First-principles data

Ca4YAsS4 (Immm), (150) surface by r²SCAN+rVV10 => surface ionisation energy 3.9 eV
AgSCN (silver thiocyanate) (C2/c), (11-1) surface, S termination above AgC, from the bulk band edges by r²SCAN => surface ionisation energy 5.8 eV
Ag(NH₃)Br(100) (P2₁/m), Br termination above 2 H, from the bulk band edges by HSE => surface ionisation energy 7.6 eV
VPt₃S₂Se₆, two-dimensional structure by WC => ionisation energy 5.0 eV
HfZrPtSe₆ (Cm), two-dimensional structure, 1-layer slab by r²SCAN+rVV10 => surface ionisation energy 5.7 eV
Ag₃P₁₁(20-1) (Cm), 2 P termination above P and Ag, from the bulk band edges by HSE => surface ionisation energy 5.3 eV
C10H14N2O8P2Zn2 (P21/c), (10-2) surface, ending in H over O, PO (out of CPO), Zn (out of ZnH) and 2 O, from the bulk band edges by r²SCAN+rVV10 => surface ionisation energy 7.5 eV
wurtzite aluminum phosphide(21-30), AlP termination above AlP, from the bulk band edges by HSE => surface ionisation energy 6.1 eV
Ti₃SnO₈(001) (P2), O termination above O and 2 Ti, from the bulk band edges by r²SCAN => surface ionisation energy 7.4 eV
Ag₂HgGeS₃Te(010) (Cm), 8.0-Å-thick slab by HISS => surface ionisation energy 6.8 eV
hexagonal lithium phosphide(10-11) (P6₃/mmc), Li termination above 2 Li, from the bulk band edges by r²SCAN => surface ionisation energy 3.0 eV
Ta₁₂MoO₃₃(10-1) (C2), O termination above a half layer of Ta, a half layer of O, O (out of 3 O), a half layer of Ta, 2 O (out of 3 O), a half layer of O, a half layer of Ta and O, from the bulk band edges by r²SCAN => surface ionisation energy 6.1 eV